First-principles data

| crystal | space group | theory | colour CIELAB (L*) | colour CIELAB (a*) | colour CIELAB (b*) | colour CIELAB (C*) |
|---|---|---|---|---|---|---|
| orthorhombic Ca<sub>3</sub>Rh | Pnma | r²SCAN | 77 | 1 | 2 | 3 |
| Sc2MgIn5 | Amm2 | r²SCAN | 84 | 0.00 | 6 | 6 |
| cubic HfRhSn | F-43m | r²SCAN | 74 | -9 | -4 | 9 |
| cubic ZrCuIn | F-43m | r²SCAN | 76 | -4 | 3 | 5 |
| orthorhombic NbVNiRh | Pmmm | r²SCAN | 82 | 3 | 2 | 3 |
| tetragonal Ni<sub>5</sub>Zn<sub>4</sub>In | P4/mmm | r²SCAN | 77 | -2 | 19 | 19 |
| orthorhombic La<sub>3</sub>Zn<sub>2</sub>Ga<sub>3</sub> | Cmcm | r²SCAN | 81 | -1 | 1 | 2 |
| orthorhombic BaAg<sub>2</sub>AsTe<sub>4</sub> | I222 | r2SCAN+rVV10 | 66 | 5 | 4 | 6 |
| hexagonal MgRh<sub>6</sub>SiP<sub>3</sub> | P-6m2 | r²SCAN | 75 | 0.00 | 3 | 3 |
| orthorhombic HfZr<sub>2</sub> | Cmcm | r²SCAN | 83 | -2 | 1 | 2 |
| triclinic C<sub>24</sub>H<sub>24</sub>Cl<sub>6</sub>Sb | P-1 | r2SCAN+rVV10 | 37 | 15 | -6 | 17 |
| Al2Au4CuMg | R-3m | r²SCAN | 86 | 1 | -4 | 4 |
| BaSrGe4 | Immm | r²SCAN | 67 | 3 | -9 | 9 |
| hexagonal LaMgTl | P-62m | r²SCAN | 83 | -1 | 4 | 5 |
| tetragonal NbVAl<sub>2</sub> | I4/mmm | r²SCAN | 77 | 3 | 1 | 3 |
| hexagonal Pd<sub>6</sub>AlSb<sub>2</sub> | P-62m | r²SCAN | 82 | -3 | 6 | 6 |